DFT results

CmZnAl3 (#107) was studied in r²SCAN, where its nearest-neighbour bond length d(Zn–Al) equals 2.41 Å and its Cm–Al nearest-neighbor distance equals 3.17 Å.
Sr4Pd2Cu (Cm) was studied in r²SCAN, where its nearest-neighbour bond length d(Pd–Cu) equals 2.65 Å, its minimum Pd–Pd interatomic distance equals 2.91 Å, its nearest-neighbour bond length d(Sr–Pd) equals 3.07 Å and its nearest-neighbour bond length d(Sr–Cu) equals 3.08 Å.
Within r²SCAN, V2MnIr2CuGa2 (P-4m2) is found to have a nearest-neighbour bond length d(Cu–Ga) of 2.57 Å, a nearest-neighbour bond length d(Ir–Ga) of 2.57 Å, a nearest-neighbour bond length d(V–Ir) of 2.58 Å and a nearest-neighbour bond length d(V–Mn) of 2.58 Å.
Within r²SCAN, MgPd3Sb (magnesium palladium antimonide) (#10) is found to have a nearest-neighbour bond length d(Pd–Sb) of 2.62 Å, a nearest-neighbour bond length d(Mg–Pd) of 2.68 Å and a minimum Pd–Pd interatomic distance of 2.72 Å.